Hf2GaAl3 [R-3m] | hybrid DFT (HSE06) | unit cell volume (hexagonal axes, 18 atoms) 306.5 Å³ | volume per atom 17.03 Å³
Sr5CdO6 [C2/m] | r2SCAN+D3(BJ)-ATM | conventional cell volume (Z = 2) 390.4 Å³ | volume per atom 16.27 Å³
CaAgHgScO4 [P2/m] | DFT (r2SCAN) | unit cell volume 121.4 Å³ | number of formula units Z 1 | volume per atom 15.17 Å³
Sc6BiSb2S3 [C2/m] | PET-MAD-S 1.6 (machine-learned potential) | volume of the unit cell (Z = 2) 513.2 Å³ | volume per atom 21.38 Å³
BaHgO2 [P63/mmc] | r2SCAN+D3(BJ)-ATM | unit cell volume (8 atoms) 188.7 Å³
AgFeSe2 [Pna21] | DFT (r2SCAN) | unit cell volume (Z = 4) 385.4 Å³
CsRb2Au3As2 [R-3m] | MS0 | cell volume (hexagonal axes, Z = 3) 759.8 Å³ | volume per atom 31.66 Å³
MgSnO3 [P21/m] | BEEF-vdW | unit cell volume 136.8 Å³ | number of atoms in the cell 10 | volume per atom 13.68 Å³
TiWGe2Si2 [F222] | PET-MAD-S 1.6 (machine-learned potential) | conventional cell volume 346.9 Å³ | number of atoms in the cell 24
Ba2GeSe4 [P21/m] | r2SCAN+rVV10 | unit cell volume 429.5 Å³ | number of atoms in the cell 14 | volume per atom 30.68 Å³
LaCu2Ga [R-3m] | hybrid DFT (HSE06) | cell volume (hexagonal axes) 238.1 Å³ | number of formula units Z 3 | volume per atom 19.84 Å³
Al6As4O15 [C2/c] | DFT (r2SCAN) | volume of the unit cell 1289 Å³ | number of formula units Z 4 | volume per atom 12.89 Å³
corundum-type Mg4Nb2O9 | DFT (r2SCAN) | conventional cell volume (30 atoms) 322.8 Å³
CaF2-type NiSi2 | DFT-PBEsol | unit cell volume 156.6 Å³ | number of formula units Z 4
HfTi3C2As2 [P3m1] | DFT (r2SCAN) | volume of the conventional unit cell 111.4 Å³ | number of atoms in the cell 8
WP2 [C2/m] | DFT (r2SCAN) | unit cell volume 176.5 Å³ | number of atoms in the cell 12
Sc2Ni3Ga5 [Cmc21] | DFT (r2SCAN) | unit cell volume 596.0 Å³ | number of formula units Z 4
NiPdAu2In [P3m1] | DFT-PBEsol | conventional cell volume (Z = 1) 86.68 Å³
Hf2ZrRu3Co3Al3 [Imm2] | PET-OMat-S (machine-learned potential) | unit-cell volume 350.1 Å³ | number of formula units Z 2
Pb2CdBeTe4 [P3m1] | DFT (r2SCAN) | conventional cell volume (Z = 1) 292.4 Å³
Rb2CoNi3F10 [P-1] | PBE+U | cell volume 246.2 Å³ | number of atoms in the cell 16
Ca2PdPtH8 [C2/m] | PET-MAD-S 1.6 (machine-learned potential) | cell volume 258.3 Å³ | number of formula units Z 2
TiNiAu [I4mm] | DFT (r2SCAN) | unit cell volume (6 atoms) 86.70 Å³
CdHfO3 [Cmcm] | DFT-PBEsol | conventional cell volume 242.8 Å³ | number of formula units Z 4